Computed values

When orthorhombic FeGdKO3 (Cmcm) is calculated with r²SCAN+U, the closest Fe–O contact distance is 1.89 angstrom, the closest Gd–O contact distance is 2.32 angstrom and the closest K–O contact distance is 2.85 angstrom.

We ran r²SCAN+rVV10 on rhombohedral Zn2CaSr2Ge2 (R-3m) and found that its closest Zn–Ge contact distance is 2.47 angstrom, its closest Ca–Zn contact distance is 3.20 angstrom and its closest Sr–Ge contact distance is 3.30 angstrom.

We ran r²SCAN+rVV10 on triclinic (C6H18N2)Cl2 (P-1) and found that its closest H–N contact distance is 1.06 angstrom, its closest C–H contact distance is 1.09 angstrom and its closest H–Cl contact distance is 1.98 angstrom.

When trigonal UB12H12 (P31c) is calculated with r²SCAN, the closest B–H contact distance is 1.20 angstrom and the closest U–H contact distance is 2.50 angstrom.

We ran r²SCAN+rVV10 on monoclinic Bi4Ba3O (P2_1/c) and found that its closest Ba–O contact distance is 2.46 angstrom and its dNN(Bi–Bi) is 3.04 angstrom.

When tetragonal RuMn4V5 (P4/mmm) is calculated with r²SCAN, the closest V–Mn contact distance is 2.57 angstrom and the closest V–Ru contact distance is 2.60 angstrom.

When rhombohedral GaNi8Hf3 (R3m) is calculated with r²SCAN, the dNN(Ni–Ni) is 2.38 angstrom, the closest Ni–Ga contact distance is 2.67 angstrom and the closest Hf–Ni contact distance is 2.71 angstrom.

When monoclinic MgCuP4O12 (C2/c) is calculated with r²SCAN, the closest P–O contact distance is 1.47 angstrom, the closest Cu–O contact distance is 1.93 angstrom and the closest Mg–O contact distance is 2.00 angstrom.